Q: What does r²SCAN give for NaPuS2 (R-3m)?
A: The volume magnetization μ_0M is 0.61 T.

Q: What does r2SCAN+rVV10 give for LiPaBr4 (C2/m)?
A: The volume magnetization μ_0M is 0.13 T.